Computed values

AgNiF5 (space group C2/c) was studied in r2SCAN+U, where its K/μ equals 2.10, its compressional wave velocity equals 3.87 km s⁻¹, its v$_{t}$ equals 2.09 km s⁻¹, its mean sound velocity v$_{m}$ equals 2.33 km s⁻¹, its Debye temperature equals 294 K and its glass limit of κ$_{lat}$ equals 0.80 W/m·K.